Calculated properties

Within r2SCAN+U, Ba3LaPu2O9 (P3m1) is found to have a heat of formation of -3.29 eV per atom.

Within HSE06+D3(BJ), Zr3SSe5 (P3m1) ((0001)-plane biaxial strain: +2%) is found to have a softest optical mode frequency at q = 0 (negative if unstable) of 27.42 cm^-1.